Calculated properties

According to r²SCAN and r²SCAN+rVV10, CuGaTeSe (I2_12_12_1) has an optical permittivity ε_opt of 10.7, an ionic part of the relative permittivity of 2.16, a refractive index of 3.28, a birefringence magnitude of 0.037, a normal-incidence reflectivity from ε_∞ of 0.284 and an electronic part of the polarisability (α_el) of 17.6 Å³ per formula unit.
According to r2SCAN, La2SeSF2 (P4mm) has an average Bader volume of La of 19.1 Å3, an average Bader volume of Se of 29.1 Å3, an average Bader volume of S of 27.4 Å3 and an average Bader volume of F of 12.3 Å3.
According to r²SCAN shifted to the HSE06 gap, LaAuOTe (Cmme) has a computed optical absorption onset relative to E_g of 1.02 eV, a direct absorption edge (α = 10 μm⁻¹) of 2.68 eV, a direct absorption coefficient at 589 nm of 0.58 per μm and a maximum theoretical PV efficiency for a 0.5-micrometer-thick absorber (direct absorption only) of 10.4 %.
According to r2SCAN, Ca3Ga4Ge2 (C2/m) has a small-sphere absorption in water over the 400–700 nm range of 11 μm²/μm³ and a small-sphere absorption in water over the 700–1350 nm range of 6.0 μm²/μm³.
According to r2SCAN, ZrTiAg (P4/nmm) has a theoretical density of 7.175 g cm⁻³, an average nearest-neighbor distance ⟨d_NN⟩ of 2.901 Å, a unit cell dimension a of 3.107 Å, a unit-cell parameter c of 11.84 Å and an average Ag-site bond length (13 nearest neighbors) of 3.044 Å.
According to r2SCAN, RuIrO4 (I4_1md) has a percentage change in lattice constant a for a volume change of 1% of 0.40 and a Δc/c (%) per 1% ΔV/V of 0.19.
At the r²SCAN+rVV10 level, Y10C3Bi4 (I4/mmm) shows a modulus of rigidity (G) of 42.2 GPa, a Young modulus of 107 GPa, a Poisson ratio (ν) of 0.26, a theoretical density of 6.98 g cm⁻³, a bulk modulus of elasticity of 74.9 GPa and a Ranganathan–Ostoja-Starzewski anisotropy index of 0.63.
According to HSEsol, germanium diphosphide (GeP2) (Pa-3) has a computed E_g of 0.00 eV.
At the r²SCAN+rVV10 level, monoclinic Gd3BiO3(20-1) on a cubic Si(111) substrate, fit 3 shows a work per unit area to separate the interface into two free surfaces of 2.50 J/m^2, a shortest interfacial contact distance of 2.58 Å and an interfacial dipole energy of -0.837 eV.
At the HSE06 level, the Ba2CaF6(001) surface (Immm) (outermost layer Ba, subsurface 2 F, from the bulk band edges) shows a surface electron affinity χ of -1.23 eV.
According to r2SCAN, strontium gallate (SrGa2O4) (P2_1) (remark: signs depend on the cell's orientation) has a piezoelectric stress coefficient e14 of -0.17 C/m2, a piezoelectric stress coefficient e16 of -0.11 C/m2, a piezoelectric stress coefficient e21 of 0.02 C/m2, a piezoelectric stress coefficient e22 of -1.05 C/m2, a piezoelectric stress coefficient e23 of -0.29 C/m2 and a piezoelectric stress coefficient e25 of -0.12 C/m2.
According to PBEsol, ordered Mg0.25Zn0.75O (P-4m2) (+3% biaxial strain in the (001) plane) has a lowest ω_opt(Γ) (< 0 if imaginary) of 110.8 cm^-1, an average κ_L at 300 K of 28.04 W/(m·K), an in-plane (⊥ c) lattice thermal conductivity at 300 K of 30.75 W/(m·K), a κ_L along the c axis at 300 K of 22.60 W/(m·K) and a mean κ_lat of the monoisotopic crystal at T = 300 K of 30.02 W/(m·K).
According to PBEsol, Cd2YAsO6 (R3) has an average electron effective mass of 0.28 m_e.
According to HSE06, NaLi2YCl6 (R3) has a computed minimum direct band gap of 6.69 eV and a computed electronic band gap E_g with SOC included of 6.58 eV.
According to r²SCAN with HSE06's opening, amorphous SiO2/largely crystalline HfO2 with a mixed oxide layer of 75% Ta and 25% Sr (remark: a learned potential made the glass) has a computed slab bandgap of 4.748 eV.
According to PBEsol with the coupling to phonons, NiAs-type PtPb has a γ of 4.32 mJ/(mol K²).
At the PET-OMat-S (machine-learned potential) level, MgZrRu4 (F-43m) shows a longitudinal wave speed c_L in a polycrystal of 5.287 km s⁻¹, an isotropic aggregate V_S of 2.117 km s⁻¹ and a Θ_D (elastic) of 281.7 K.
At the r²SCAN and r²SCAN+rVV10 level, LiGaBr3 (P2_1/m) shows a frequency of the highest polar LO mode of 317 cm^-1.
According to r2SCAN, SrZnB2O5 (C2) (at 300 K) has an intragrain lattice thermal conductivity along a for a grain size of 100 nm of 3.1 W/(m·K), an intragranular κ_lat along the b axis (grain size 100 nm) of 2.2 W/(m·K) and a lattice thermal conductivity κ_L of an individual 100 nm crystallite along the c axis of 1.7 W/(m·K).
According to r2SCAN, Zr4Mo2C3P3 (C2/c) has an electric field gradient V_zz at Mo of 1.75 ×10²¹ V/m², an EFG asymmetry parameter η at the Mo site of 0.66, a magnitude of the Mo quadrupole coupling constant of 0.933 MHz and a highest ν_NQR(Mo) of 0.261 MHz.
According to HSE12s, K2LiOCl (P4/mmm) has a computed smallest direct gap of 4.122 eV.
At the r²SCAN+rVV10 level, TlPuH2Br8 (P-1) shows a bulk modulus B of 11 GPa.
According to r2SCAN, HfNb2Sn (P4/mmm) has an occupation n_5p per Sn atom of 2.9 and a centre of gravity of the occupied Sn 5p states with respect to the Fermi energy of -3.39 eV.
At the r²SCAN with HSE06 band edges level, S vacancy in Na2Ba2UO2S4 (P-1) (site 2i at 0.32 0.66 0.82, in the growth that favours it most) (remark: further charges may be stable) shows a formation energy at the VBM for charge state +2 of -1.20 eV and a formation energy at the VBM for charge state +1 of -0.28 eV.
According to r²SCAN+rVV10, the (001) surface of ErPbH (P4/nmm) has a specific surface energy of 0.95 J/m^2.
At the r²SCAN+U level, LiV2O4 (R-3m) shows a Drude plasma frequency of 0.55 eV, a Fermi velocity v_F (rms) of 1.61 ×10⁵ m/s, an interconnect figure of merit ρλ of 272 ×10⁻¹⁶ Ω m², a lowest plasma frequency ω_p of 0.53 eV, a ħω_p (max) of 0.60 eV and a resistivity scaling figure of merit ρλ for the best axis of 237 ×10⁻¹⁶ Ω m².
At the r2SCAN level, the Y5Co5Ga(001) surface (Cmcm) (outermost layer YCo, subsurface Y) shows a work function of 3.32 eV.
According to r²SCAN+rVV10, WMo2Te2S4 (P3m1) has a nearest-neighbour Mo–S distance of 2.43 Å, a nearest-neighbour W–S distance of 2.43 Å and a nearest-neighbour Mo–Te distance of 2.68 Å.
At the HSE03 level, O'3-sodium nickel oxide (C2/m) shows a computed E_g of 1.58 eV.
At the PBE level, alpha-boron suboxide shows a bulk modulus B of 227 GPa. When B6O (R-3m) is measured, the bulk modulus is 221 GPa (ceramic, 298 K, with <1% B2O3, extrapolated to zero porosity).
According to r2SCAN, Mn3Ni2 (P4/mmm) (at 300 K) (remark: metallic, and in good metals electrons carry most of the heat; the lattice part leaves out scattering by electrons, so may be too high) has an a-axis lattice thermal conductivity of 16 W/(m·K), a lattice thermal conductivity along [010] of 16 W/(m·K) and a lattice thermal conductivity along the c axis of 8.3 W/(m·K).
At the LAK level, a 2D sheet of GaB3N2P2 (+1% uniaxial strain in its plane, at right angles to a shortest lattice vector) (remark: doubtful) shows a valence band maximum below the vacuum level of 5.35 eV.